Simulation summary

At the PET-OMat-S (machine-learned potential) level, the manganese gallium copper nitride Mn6GaCuN2 (Fm-3m, No. 225) shows a unit-cell volume (40 atoms) of 433.3 Å³.

At the PET-MAD-S 1.6 (machine-learned potential) level, the mercury zinc selenide HgZnSe2 (Cm, No. 8) shows a unit-cell volume of 415.4 Å³ and a number of formula units Z of 4.

According to r2SCAN, NbFePd6 (P4/mmm) has a unit-cell volume (8 atoms) of 118.9 Å³.

At the OFR2 level, MgCu2-type Pt2Ba shows a unit-cell volume of 497.3 Å³ and a number of atoms in the cell of 24.

According to PET-OMAD-S (machine-learned potential), CdSc4P4S (R3m) has a unit-cell volume (hexagonal axes) of 754.7 Å³ and a number of atoms in the cell of 30.

According to r2SCAN, the barium strontium zinc fluoride BaSr3ZnF10 (I4mm, No. 107) has a unit-cell volume of 451.8 Å³ and a number of atoms in the cell of 30.

According to r2SCAN+rVV10, the thallium copper iron fluoride Tl2CuFeF6 (Fm-3m, No. 225) has a unit-cell volume of 568.4 Å³, a number of formula units Z of 4 and a volume per atom of 14.21 Å³.

At the r2SCAN+U level, monoclinic sodium cobalt orthosilicate shows a unit-cell volume of 201.6 Å³, a number of formula units Z of 2 and a volume per atom of 12.60 Å³.

According to r2SCAN+rVV10, C6ON4 (P2_1/c, No. 14) has a unit-cell volume of 613.4 Å³ and a number of atoms in the cell of 44.

According to r2SCAN+D3(BJ), C4H7N3S2 (P21/c) (remark: doubtful: the cells may differ in a second way, such as a distortion that only some of them made, so their differences needn't come from the stated change) has a unit-cell volume (Z = 4) of 683.8 Å³ and a volume per atom of 10.69 Å³.

At the PET-OMAD-S (machine-learned potential) level, Zn3Cd3STe5 (Cm, No. 8) shows a unit-cell volume of 702.5 Å³, a number of atoms in the cell of 24 and a volume per atom of 29.27 Å³.

According to SevenNet-0 (machine-learned potential), ordered NiGe0.25Si0.75 (Pm, No. 6) has a unit-cell volume of 100.5 Å³, a number of atoms in the cell of 8 and a volume per atom of 12.56 Å³.